Task: estimate the SevenNet-l3i5 (machine-learned potential) result for cubic perovskite LaAlO3.
Answer: cell volume (5 atoms) 55.35 Å³